Calculated properties

[HSE06] amorphous Hf18.18Si18.18N18.18O45.45, germanium substituting for silicon (GeSi) (remark: this method missed its lab check in oxides; a learned potential made the glass; only 3 of 6 sites gave a value): σ of the vertical level E − E_V over sites, q = +1 → 0 = 0.40 eV
[HSE06] amorphous Si36.36N18.18O45.45, interstitial nitrogen (N_i) (remark: this method missed its lab check in oxides; a learned potential made the glass; HSE06 spreads holes too much in silica; often inside a band): σ of the vertical level E − E_V over sites, q = 0 → +1 = 0.51 eV
[HSE06] amorphous Al25Hf12.5O62.5, silicon substituting for aluminum (SiAl) (remark: this method missed its lab check; a learned potential made the glass; only 3 of 6 sites gave a value): σ of the vertical level E − E_V over sites, q = 0 → +1 = 1.14 eV
[HSE06] amorphous Zr18.18Al18.18O63.64, manganese substituting for zirconium (MnZr) (remark: this method missed its lab check; a learned potential made the glass): σ of the vertical level E − E_V over sites, q = 0 → -1 = 0.29 eV, σ of the vertical level E − E_V over sites, q = -1 → -2 = 0.27 eV, σ of the vertical level E − E_V over sites, q = -2 → -1 = 0.29 eV
[HSE06] amorphous Si33.33O66.67, manganese substituting for silicon (MnSi) (remark: this method missed its lab check; a learned potential made the glass; HSE06 spreads holes too much in silica): σ of the vertical level E − E_V over sites, q = +1 → 0 = 0.23 eV, σ of the vertical level E − E_V over sites, q = 0 → -1 = 0.17 eV, σ of the vertical level E − E_V over sites, q = -1 → 0 = 0.24 eV, σ of the vertical level E − E_V over sites, q = -2 → -1 = 0.33 eV
[HSE06] amorphous Si42.86N57.14, carbon substituting for nitrogen (CN) (remark: this method missed its lab check in oxides; a learned potential made the glass; only 2 of 6 sites gave a value): σ of the vertical level E − E_V over sites, q = +1 → +2 = 0.34 eV, σ of the vertical level E − E_V over sites, q = 0 → +1 = 0.59 eV
[HSE06] amorphous La2O3, Ni on La's site (remark: this method missed its lab check; a learned potential made the glass): σ of the vertical level E − E_V over sites, q = +1 → 0 = 1.19 eV, σ of the vertical level E − E_V over sites, q = 0 → -1 = 0.28 eV, σ of the vertical level E − E_V over sites, q = -1 → 0 = 0.12 eV, σ of the vertical level E − E_V over sites, q = -2 → -1 = 0.28 eV